r²SCAN+U gives triclinic Li$_{7}$Fe$_{4}$O$_{12}$ (P1, no. 1) a unit-cell volume of 202.4 Å³ and a number of formula units Z of 1.

r²SCAN predicts that monoclinic CsCu$_{3}$O$_{2}$ (C2/c, no. 15) has a unit cell volume of 521.3 Å³ and a number of formula units Z of 4.